Computed values

- BaSrBi in Imm2: PET-MAD-S 1.6+D3(BJ) (machine-learned potential) unit cell volume (12 atoms) 491.8 Å³, volume per atom 40.99 Å³
- AgPdAu6 in I4/mmm: HSEsol unit cell volume (16 atoms) 265.5 Å³
- SrGaGeH in P3m1: PBE conventional cell volume 78.60 Å³, number of formula units Z 1
- MgPbSn4SeS5 in Pm: PBEsol cell volume V 284.0 Å³, number of atoms in the cell 12
- MgCl2·4H2O in Pbcn: r²SCAN+rVV10 unit cell volume (Z = 4) 629.4 Å³, volume per atom 10.49 Å³
- Sr5Al2Sb6 in Pbam: r²SCAN+rVV10 volume of the conventional unit cell 846.6 Å³, number of atoms in the cell 26
- Mg2Cd2TeSe3 in R3m: PBE unit cell volume (hexagonal axes) 736.0 Å³, number of formula units Z 3, volume per atom 30.67 Å³
- La2NiRhSn4 in Amm2: r2SCAN volume of the unit cell 387.8 Å³, number of formula units Z 2, volume per atom 24.24 Å³
- Na3Bi2CrSe6 in C2/m: r²SCAN+rVV10 conventional cell volume 587.8 Å³, number of formula units Z 2, volume per atom 24.49 Å³
- O3-NaCoO2 in R-3m: PET-OMAD-S (machine-learned potential) unit-cell volume (hexagonal axes) 111.6 Å³, number of formula units Z 3, volume per atom 9.299 Å³
- Ca6Pb2NF in Fm-3m: r2SCAN unit cell volume 949.3 Å³, number of atoms in the cell 40
- In3Ga3NP4As in P1: r2SCAN volume of the unit cell (12 atoms) 256.7 Å³
- SrFe2OS2 in Pmmn: PBEsol unit cell volume (12 atoms) 217.2 Å³, volume per atom 18.10 Å³
- K2AgVS4 in Fddd: PBE+U cell volume V 1757 Å³, number of formula units Z 8
- MgRhH in P4/mmm: r2SCAN conventional cell volume 33.06 Å³, number of formula units Z 1
- BiTh4Te3 in P4/mmm: r²SCAN+rVV10 cell volume V 230.7 Å³, number of atoms in the cell 8, volume per atom 28.84 Å³